DFT results

r2SCAN gives ScAu [Pnma] a wavelength (dip in reflectance) of 460 nm and a reflectance (dip in reflectance) of 40 %. r2SCAN predicts that Ti8CN4 [R-3m] has a mean interband ε2 from 800 to 2500 nm of 35.